DFT results

Formula & Space group & Method & Result \\
\hline
Ag5CuBi2 & Pmm2 & PBE & conventional cell volume (8 atoms) 164.2 Å³ \\
wurtzite InSb & P63mc & PET-MAD-S 1.6 (machine-learned potential) & unit cell volume (4 atoms) 139.8 Å³ \\
fcc technetium & - & PBE & unit cell volume (4 atoms) 57.89 Å³ \\
Ti4AlGeN2 & P-6m2 & LDA & unit cell volume 99.23 Å³; number of atoms in the cell 8 \\